According to DFT-PBEsol, orthorhombic CuNi3 (No. 69) has a unit-cell volume of 169.3 Å³ and a number of formula units Z of 4.
According to DFT-HSE06, titanite-type CaSi2O5 (No. 15) has a unit-cell volume (Z = 4) of 321.6 Å³.
At the MACE-MPA-0 (machine-learned potential) level, SnGe3 (P3m1) shows a volume of the conventional unit cell (4 atoms) of 105.2 Å³.
At the r²SCAN+rVV10 level, monoclinic CsZnGaAs2 (No. 12) shows a cell volume V (20 atoms) of 553.6 Å³.